{"compound": "Ba4 Se6 Zr1", "space_group": "R-3c, No. 167", "system": "at 300 K", "method": "r²SCAN+rVV10", "lattice thermal conductivity κ_L of an individual 100 nm crystallite along the a axis [W/mK]": 0.88, "intragranular κ_lat along the b axis (grain size 100 nm) [W/mK]": 0.88, "single-grain lattice thermal conductivity κ_l (c axis, 100 nm grain) [W/mK]": 1.2}
{"compound": "Hg1 Se1 Te2 Zn2", "space_group": "Imm2, No. 44", "system": "-0.5% uniaxial strain along [010]", "method": "DFT (r2SCAN)", "wavenumber of the lowest-lying optical phonon at the Brillouin zone centre (negative if imaginary) [cm^-1]": 26.87}
{"compound": "Ag1 Gd1 S1 Se2 Sr1", "space_group": "Cmcm, No. 63", "method": "r²SCAN+rVV10", "critical temperature for antiferromagnetic order [K]": 1.4, "mean-field estimate of the ordering temperature [K]": 2.6, "Curie–Weiss temperature [K]": -2.5}
{"compound": "Ge1 Ir3 Y2", "space_group": "R-3m, No. 166", "method": "DFT (r2SCAN)", "average interband ε₂ between 800 and 2500 nm": 45}
{"compound": "Ti2PdNiZn2In2", "space_group": "P-4m2", "method": "r²SCAN+rVV10", "E_form [eV/atom]": -0.3}
{"compound": "1T-zirconium diselenide", "space_group": "P-3m1, No. 164", "system": "hole transport", "method": "HSE06 + spin-orbit coupling", "Seebeck coefficient α for a doping density of 1e+18/cm³ at 900 K [uV/K]": 231, "Seebeck coefficient α for a doping density of 1e+19/cm³ at 900 K [uV/K]": 422, "Seebeck coefficient α for a doping density of 1e+20/cm³ at 900 K [uV/K]": 244, "Seebeck coefficient α for a doping density of 1e+21/cm³ at 900 K [uV/K]": 89}
{"compound": "ordered BaMg₀.₅Zn₃.₅", "space_group": "P-4m2, No. 115", "method": "DFT (r2SCAN)", "electric field gradient V_zz at Ba [×10²¹ V/m²]": -1.07, "asymmetry parameter of the electric field gradient at Ba": 0.09, "abs(C_Q) for Ba [MHz]": 6.11, "highest NQR transition frequency for Ba [MHz]": 3.06, "electric field gradient V_zz at Mg [×10²¹ V/m²]": -0.47, "asymmetry parameter of the electric field gradient at Mg": 0.00}
{"compound": "In1 Li2 Na3 O4", "space_group": "C2, No. 5", "method": "hybrid DFT (HSE06)", "calculated energy band gap [eV]": 2.4}
{"compound": "La1 Pd1 Sc1 Se3", "space_group": "P2₁/m, No. 11", "system": "conduction-band electrons", "method": "r²SCAN + spin-orbit coupling", "remark": "The undoped crystal's own electrons and holes change the coefficient by 10 μV/K or more up to 10²⁰ per cm³ at 300 K, up to 10²⁰ at 600 K and up to 10²⁰ at 900 K, and the second set's often at heavier doping and lower temperature too. Those values hang on the overlap, and on giving electrons and holes the same relaxation time. r2SCAN can close a real gap. HSE06 gives these bands a gap of 0.21 eV", "Seebeck coefficient α for a doping density of 1e+18/cm³ at 900 K [uV/K]": -50, "Seebeck coefficient α for a doping density of 1e+19/cm³ at 900 K [uV/K]": -53, "Seebeck coefficient α for a doping density of 1e+20/cm³ at 900 K [uV/K]": -84, "Seebeck coefficient α for a doping density of 1e+21/cm³ at 900 K [uV/K]": -63}
{"compound": "As4 Ca3 Cr3 O16", "space_group": "P2₁/c, No. 14", "method": "r²SCAN+U", "magnetization M [μB/atom]": 0.0}
{"compound": "TaP", "space_group": "I41md", "method": "OFR2", "calculated energy gap between occupied and unoccupied states [eV]": 0.000}
{"compound": "thallium bismuth telluride (TlBiTe₂)", "space_group": "R-3m, No. 166", "system": "conduction-band electrons", "method": "r²SCAN + spin-orbit coupling", "remark": "The undoped crystal's own electrons and holes change the coefficient by 10 μV/K or more up to 10¹⁹ per cm³ at 300 K, up to 10¹⁹ at 600 K and up to 10²⁰ at 900 K, and the second set's often at heavier doping and lower temperature too. Those values hang on the gap, and on giving electrons and holes the same relaxation time. r2SCAN usually makes a gap too narrow. HSE06 gives these bands a gap of 0.05 eV", "Seebeck coefficient α for a doping density of 1e+18/cm³ at 300 K [uV/K]": -50, "Seebeck coefficient α for a doping density of 1e+19/cm³ at 300 K [uV/K]": -171, "Seebeck coefficient α for a doping density of 1e+20/cm³ at 300 K [uV/K]": -76, "Seebeck coefficient α for a doping density of 1e+21/cm³ at 300 K [uV/K]": -27}
{"compound": "Ga2 S2 Se1", "space_group": "Imm2, No. 44", "method": "r²SCAN + spin-orbit coupling", "remark": "The undoped crystal's own electrons and holes change the coefficient by 10 μV/K or more up to 10¹⁸ per cm³ at 900 K, and the second set's often at heavier doping and lower temperature too. Those values hang on the gap, and on giving electrons and holes the same relaxation time. r2SCAN usually makes a gap too narrow. HSE06 gives these bands a gap of 1.66 eV", "Seebeck coefficient S of the undoped material at 600 K [uV/K]": -487, "Seebeck coefficient S of the undoped material at 900 K [uV/K]": -317}
{"compound": "Nb1 V8 Zr3", "space_group": "R3m, No. 160", "method": "DFT (r2SCAN)", "atomic volume [Å^3/atom]": 16}
{"compound": "Br7 Ta3 Te1", "space_group": "Cm, No. 8", "method": "r²SCAN+rVV10 shifted to the HSE06 gap", "zero-frequency electronic refractive index": 2.61, "ε_inf": 6.81, "n(589 nm)": 2.48, "birefringence Δn at long wavelengths": 0.335, "optical anisotropy Δn (589 nm)": 0.048, "direct absorption edge (α = 1 μm⁻¹) [eV]": 1.48}
{"compound": "Al1 Fe2 Zn1", "space_group": "I4/mmm, No. 139", "system": "spins ferromagnetic", "method": "DFT (r2SCAN)", "cell parameter a [angstrom]": 3.579, "length of lattice vector c [angstrom]": 15.83, "crystallographic density D_x [g cm⁻³]": 6.685, "mean nearest-neighbour (NN) spacing [angstrom]": 2.531}